First-principles data

| Formula | Space group | Functional | Unit cell volume (80 atoms) [Å³] |
|---|---|---|---|
| ScCo<sub>2</sub>Sr<sub>2</sub>N<sub>3</sub> | P2/m, #10 | r²SCAN | 1290 |